First-principles data

Ba1 In1 Te3 Tl3 [Fmm2]
functional: r2SCAN+rVV10
ρ: 7.52 g cm⁻³
cohesive energy of the solid: 3.17 eV/atom

Al1 Br4 Li1 [Cmcm]
functional: DFT-LDA
ρ: 3.85 g cm⁻³

SrCoReO6 [P4/nmm]
functional: r2SCAN+U
ρ: 6.13 g cm⁻³
signed distance to the hull of all other phases (positive above): 131 meV atom⁻¹

hexagonal diamond Si
functional: DFT (r2SCAN)
ρ: 2.31 g cm⁻³
signed distance to the hull of all other phases (positive above): 13 meV atom⁻¹
cohesive energy of the solid: 4.65 eV/atom
expt.: Si (cubic, Fd-3m): density = 2.33 g/cm³ (298 K); Si (diamond, Fd-3m): cohesive energy = 108.9 kcal/mol (atomization energy)

Ga3 Li2 [R$\bar{3}$m]
functional: DFT (r2SCAN)
ρ: 4.62 g cm⁻³
cohesive energy of the solid: 2.53 eV/atom
density of states at the Fermi level: 0.27 per eV per atom

Mn1 Ni6 O7 [C2/m]
functional: r2SCAN+U
ρ: 6.56 g cm⁻³
signed distance to the hull of all other phases (positive above): 6 meV atom⁻¹

MgMn2Cr2O8 [Imm2]
functional: r2SCAN+U
ρ: 4.33 g cm⁻³
signed distance to the hull of all other phases (positive above): 28 meV atom⁻¹

Cu1 Eu1 F1 Se1 [P4/nmm]
functional: r2SCAN+rVV10
ρ: 7.50 g cm⁻³
cohesive energy of the solid: 4.76 eV/atom